DFT results

GaAl4As5 (space group I-4) by PBEsol => unit cell volume 457.7 Å³, number of atoms in the cell 20